Simulation summary

Compound; Symmetry; Method; Result
Ba2AlAmO5; P21; r2SCAN meta-GGA; magnetization 0.47 T
monoclinic NaAmTiO4; P2_1/m, No. 11; r2SCAN meta-GGA; "magnetization 0.78 T; spin polarization P at the Fermi energy 100 %"
orthorhombic Sc6Fe2In; Immm, No. 71; r2SCAN meta-GGA; "magnetization 0.082 T; spin polarization P at the Fermi energy -5 %"
monoclinic MnAu6Sn; C2/m, No. 12; r2SCAN meta-GGA; "magnetization 0.36 T; spin polarization P at the Fermi energy 1 %"
orthorhombic Pd6PtAu3; Pbam, No. 55; r2SCAN meta-GGA; "magnetization 0.11 T; spin polarization P at the Fermi energy -40 %"
tetragonal FeNi15Ge4; P4/mmm, No. 123; r2SCAN meta-GGA; "magnetization 0.35 T; spin polarization P at the Fermi energy -54 %"
tetragonal Sc3SiN; P4/mbm, No. 127; r2SCAN meta-GGA; "magnetization 0.10 T; spin polarization P at the Fermi energy -15 %"
cubic EuRh3B; Pm-3m, No. 221; r2SCAN meta-GGA; magnetization 0.86 T
cubic Ni7Ga; Fm-3m, No. 225; r2SCAN meta-GGA; "magnetization 0.54 T; spin polarization P at the Fermi energy -65 %"
monoclinic RbFeIrO6; C2, No. 5; r²SCAN+U; magnetization 0.16 T
TlNp(SO4)2; C2/m; r2SCAN meta-GGA; magnetization 0.24 T
orthorhombic Ta2Nb3O12; Pbcn, No. 60; r2SCAN meta-GGA; "magnetization 0.029 T; spin polarization P at the Fermi energy 47 %"
rhombohedral Eu2(SO4)3; R-3c, No. 167; r2SCAN meta-GGA; magnetization 0.45 T
monoclinic Sr3NiInO6; P2_1/c, No. 14; r²SCAN+U; magnetization 0.078 T
monoclinic Fe4ZnN; C2/c, No. 15; r2SCAN meta-GGA; "magnetization 1.78 T; spin polarization P at the Fermi energy -39 %"
monoclinic Ca3EuV4O12; Pm, No. 6; r²SCAN+U; "magnetization 0.35 T; spin polarization P at the Fermi energy 77 %"
monoclinic Sc2Ni; C2/m, No. 12; r2SCAN meta-GGA; "magnetization 0.11 T; spin polarization P at the Fermi energy 33 %"
triclinic C14H20N2NiO8S2; P-1, No. 2; r²SCAN+rVV10; magnetization 0.054 T
monoclinic NH4Eu(SO4)2; P2_1/c, No. 14; r²SCAN+rVV10; magnetization 0.43 T
tetragonal MoFe3Ni12; P4/mmm, No. 123; r2SCAN meta-GGA; "magnetization 1.09 T; spin polarization P at the Fermi energy -27 %"
orthorhombic Sc5NbCo6; Immm, No. 71; r2SCAN meta-GGA; "magnetization 0.17 T; spin polarization P at the Fermi energy 40 %"
monoclinic Y3Co4Ga2; C2/m, No. 12; r2SCAN meta-GGA; "magnetization 0.39 T; spin polarization P at the Fermi energy -16 %"
monoclinic Sc3InO; Cm, No. 8; r2SCAN meta-GGA; "magnetization 0.039 T; spin polarization P at the Fermi energy -21 %"
Li2TlMnCl8; P-1; r²SCAN+U; magnetization 0.17 T
tetragonal Ca3In2; P4_2/mnm, No. 136; r2SCAN meta-GGA; "magnetization 0.032 T; spin polarization P at the Fermi energy 35 %"
orthorhombic MnPdAs2; Pmn2_1, No. 31; r2SCAN meta-GGA; "magnetization 0.60 T; spin polarization P at the Fermi energy 5 %"
tetragonal RbLiPa2Te5; I4/mcm, No. 140; r²SCAN+rVV10; "magnetization 0.082 T; spin polarization P at the Fermi energy 100 %"
triclinic GdRuO4; P-1, No. 2; r2SCAN meta-GGA; magnetization 0.55 T
V3BO6; Pnma; r²SCAN+U; magnetization 0.72 T
SrIr2Zn; R-3m; r2SCAN meta-GGA; "magnetization 0.024 T; spin polarization P at the Fermi energy -24 %"
NaCeBe2H8; R-3; r2SCAN meta-GGA; magnetization 0.099 T
monoclinic ThNb3O9; P2_1/m, No. 11; r2SCAN meta-GGA; "magnetization 0.069 T; spin polarization P at the Fermi energy 99 %"